formula & symmetry & case & method & remark & result \\
\hline
triclinic C15H13Br2MnN3 & P-1 & - & r²SCAN+rVV10 & - & me* (12° from [1−11]) 9.9 m_e; me* (17° from [111]) 18 m_e \\
tetragonal CuLaOSb & P4/nmm & - & r²SCAN & - & plasma frequency 3.46 eV; RMS Fermi velocity 5.45 ×10⁵ m/s; ρλ 24.0 ×10⁻¹⁶ Ω m²; ħω_p,min 1.34 eV; maximum plasma frequency 4.13 eV; best-axis ρλ 17.6 ×10⁻¹⁶ Ω m² \\
KYb(NH2)4 & C2/c & - & r²SCAN & - & depth of the opposite-spin VBM below the overall VBM 0.16 eV; E_CBM(opposite spin) − E_CBM 2.22 eV \\
Ti4GeN2 & Cmcm & - & r²SCAN & - & per-atom electron population of the occupied Ti(3d) states 2.8; normalized first moment of the occupied Ti 3d projected density of states about EF -2.62 eV; per-atom electron population of the occupied Ge(4s) states 1.4; normalized first moment of the occupied Ge 4s projected density of states about EF -9.68 eV; per-atom electron population of the occupied Ge(4p) states 3.2; normalized first moment of the occupied Ge 4p projected density of states about EF -3.43 eV \\
monoclinic ClCsO2Rb & Cm & - & r²SCAN+D4 & - & V/N 29.0 Å3/atom \\
orthorhombic titanium diphosphide & Pnma & - & phonons alone in r²SCAN, at 300 K & - & r2SCAN electron mean free path at 300 K, including any spin-orbit correction 9.7 nm; r2SCAN electron-phonon resistivity at 300 K, SOC-corrected where applicable 46.98 μΩ cm \\
chalcopyrite BeGeN2 & - & - & GGA-PBEsol & - & bulk modulus K 203 GPa \\
TaVMo2O11 & R3m & sheet, 2 layers & rev-vdW-DF2 & - & cleavage energy 0.44 J/m² \\
orthorhombic Cu4Ge4Ti3 & Immm & - & r²SCAN & - & magnetization 0.11 T; spin polarization P at the Fermi energy -11 % \\
rhombohedral B2BaS4 & R-3 & - & r²SCAN+rVV10 & - & conduction-band density-of-states effective mass 4.8 m_e; 300 K effective density of conduction-band states NC 2.6e+20 per cm³; energy offset of the second conduction band from the first 0.00 eV; mh* 2.0 m_e; mdh* 6.1 m_e; hole effective density of states (Nv) at 300 K 3.8e+20 per cm³ \\
HfVCr & Imma & - & r²SCAN & - & mean Hf Bader volume 15.9 Å3; mean V Bader volume 15.0 Å3; mean Cr Bader volume 17.0 Å3 \\
monoclinic AsSb3Te6 & P21/m & - & r²SCAN+D4 & - & E_form -0.06 eV/atom \\
Pb3ZrTi2O9 & Pmm2 & O vacancy, site 1d at 0.5 0.5 0.11 & DD-RSH-CAM & further charges may be stable & (+2/+1) level relative to the valence band maximum 3.08 eV; (+2/+1) level's depth below the conduction band minimum 0.87 eV \\
Ca2CuO3 & Immm & - & BEEF-vdW & - & bulk modulus K 104 GPa \\
orthorhombic GaMg2N4Nb & Pmn21 & - & r²SCAN & - & calculated Eg (nonpolar reference) 1.68 eV \\
monoclinic Ag7Al3Y2 & P2/m & - & r²SCAN & - & unscreened Drude plasma energy 4.63 eV; lowest principal unscreened plasma frequency 4.12 eV; lowest bulk plasmon energy 9.57 eV; Q_LSP (−ε′/ε″) at 633 nm 0.67; solar absorptance of an opaque sample 35 %; luminous transmittance of a 10 nm thick film 41 % \\
La2Rh4FeSb3 & P-4m2 & on the lattice of La2Rh4FeAs3 & GGA-PBEsol & - & density of states within about 0.2 eV of the Fermi energy 0.586 states/eV per atom; degree of spin polarisation around EF -7.93 %; Voigt–Reuss–Hill shear modulus 59.23 GPa; Young's modulus E in the Hill approximation 164.1 GPa; c11 294.2 GPa; c12 177.2 GPa \\
VSb2O5 & Pnma & at 600 K & r²SCAN+U & - & median mean free path of heat-carrying phonons 5.1 nm; median group velocity of heat-carrying phonons 2.0 km/s; median relaxation time of heat-carrying phonons 2.9 ps \\
NiIr & C2/m & - & r²SCAN & - & ρ × λ (worst axis) 11.8 ×10⁻¹⁶ Ω m² \\
Ni3Zn on amorphous ZrO2 & - & - & r²SCAN with HSE06 band edges & a learned potential made the glass; doubtful & p-type Schottky barrier height 3.61 eV \\
orthorhombic CaCuS3Y & Cmcm & electrons in the conduction band & HSE06 + SOC & - & highest power factor normalised by the relaxation time at 300 K 4.3 ×10¹⁰ W/(m K² s); highest power factor normalised by the relaxation time at 600 K 12 ×10¹⁰ W/(m K² s); highest power factor normalised by the relaxation time at 900 K 21 ×10¹⁰ W/(m K² s) \\
hexagonal Ba3Ir2O9Ti & P63/mmc & - & r²SCAN & metallic, and in good metals electrons carry most of the heat & B/G 2.28; speed of longitudinal sound waves 5.42 km/s; sound velocity vT (shear mode) 2.85 km/s; average sound velocity 3.18 km/s; Debye temp. 399 K; minimum phonon thermal conductivity 1.1 W m⁻¹ K⁻¹ \\
Sr3Fe2RuO9 & P-3m1 & - & r²SCAN+U & - & calculated electronic band gap 0.00 eV \\
monoclinic N2O3Ti3 & Cm & O monovacancy, crystallographic site 2a located at 0.91, 0, 0.56 & HSE & further charges may be stable & (+2/+1) level relative to the valence band maximum 2.43 eV; (+2/+1) level's depth below the conduction band minimum 0.55 eV \\
trigonal Ag2F9HgRb3 & P-3m1 & - & HSE & - & calculated electronic band gap 0.15 eV \\
monoclinic C10H8Br2HgN2S2 & C2/c & - & r²SCAN+rVV10 & - & slope of Eg versus pressure -187 meV/GPa; calculated ∂Eg/∂(ln V) 1.97 eV; calculated derivative of the smallest direct gap with respect to ln V 2.36 eV; bulk modulus 10.6 GPa \\
amorphous La55Al45 oxynitride with 40% N & - & - & r²SCAN with HSE06's shift & a learned potential made the glass & calculated band gap energy by the Tauc method 3.322 eV; n(633 nm) 2.194 \\
monoclinic BH6KN2 & P21 & - & r²SCAN+rVV10 & - & distance to the convex hull 211 meV/atom; cohesive energy Ec 3.39 eV/atom; mass per unit volume 1.53 g/cm3 \\
TaNb5S6 & P-31m & - & HSE & - & V/N 15.2 Å3/atom \\
tetragonal BeHgS2 & I-42d & Hg antisite on the S site & r²SCAN with HSE06 band edges & - & (0/-1) level relative to the valence band maximum 2.40 eV; (0/-1) level's depth below the conduction band minimum 0.10 eV \\
orthorhombic Al6As5P & C222 & - & r²SCAN & - & lowest ω_opt(Γ) (< 0 if imaginary) 100.6 cm-1; average κL at 300 K 55.66 W m⁻¹ K⁻¹; κl,avg (300 K, no isotope scattering) 55.66 W m⁻¹ K⁻¹ \\
trigonal Ba2BrH3 & P-3m1 & absolute temperature 300 K & r²SCAN & - & κL along a in a single 100 nm grain 2.3 W m⁻¹ K⁻¹; grain-interior phonon thermal conductivity parallel to b at 100 nm grain size 2.3 W m⁻¹ K⁻¹; c-axis κph within one 100 nm crystallite 1.9 W m⁻¹ K⁻¹ \\